r²SCAN gives Ca4Ir3NiO14 (R-3m) a total magnetization per formula unit of 4.80 μB.
PBEsol gives Al2C2Mn3V (P6_3/mmc) (remark: the magnetic order is undecided) a total magnetization per formula unit of 0.00 μB.
r2SCAN+U gives C2MnO6Sr (P312) a total magnetization per formula unit of 0.00 μB.
r2SCAN+rVV10 predicts that CsNb16Si4Te16 (C2/m) has a total magnetization per formula unit of 0.00 μB.